Computed values

crystal; symmetry; functional; remark; net moment per formula unit [μB]
yttrium sesquiselenide; No. 70; PBE; -; 0.00
FeRh6Pd; No. 25; PBEsol; not the ground state; 3.66
Lu2NiSn6; No. 65; r²SCAN; -; 0.00
Al2B3; No. 166; LDA; -; 0.00
La2SbTe; No. 123; r2SCAN+rVV10; -; 0.00
Fe2CoNi3; No. 10; r²SCAN; another spin order may be lower; 9.89
chromium trichloride; No. 167; rSCAN; -; 0.00
full-Heusler Co2MnGa; -; PBE; -; 4.08
InScNiO4; No. 107; PBEsol; -; 0.48
Pb2Hf4O11; P-1; r²SCAN; -; 0.00
FeNiZn4Cd2; No. 123; SOGGA; another spin order may be lower; 2.20
CaSbS2F; No. 129; optB86b-vdW; -; 0.00
Li3Mn2SnAs; P4mm; r²SCAN; -; 0.00
LiWF6; No. 2; r2SCAN+U; -; 1.00
Bi2MoO6; No. 64; r2SCAN+rVV10; -; 0.00
WCoB; P-62m; r²SCAN; -; 0.00
CrPt3As2; No. 72; PBEsol; not the ground state; 1.95
Bi3ScO6; R-3; r2SCANh; -; 0.00
Eu6N3Br2F; P-3m1; r²SCAN; the magnetic order is undecided; 42.0
CoCrPaO6; P-1; r2SCAN+U; -; 4.00
AgBaYSe3; No. 63; PBE; -; 0.00
Mg3MnScN4; Pmc21; r²SCAN; the magnetic order is undecided; 0.00
iron disilicide; No. 140; PBEsol; not the ground state; 0.88
Ta2Se5; No. 11; r2SCAN+rVV10; -; 0.00
RhCo2Ag; No. 156; LDA; another spin order may be lower; 3.81
PdB2S4; No. 12; r2SCAN+rVV10; -; 0.00
molybdenum disulphide; No. 12; vdW-DF-cx; -; 0.00
PbCu4(AsO4)3; P-1; r2SCAN+U; -; 0.00
NaLi7Mg48Sc8O64; I4/mmm; r²SCAN; -; 0.00
BiZnO2Cl; No. 11; r2SCAN+rVV10; -; 0.00
Sc4HfTiIn6; I4/mmm; PBEsol; "doubtful: two programs disagree under PBEsol; another spin order may be lower"; 1.63
RhCu; No. 187; PBEsol; -; 0.47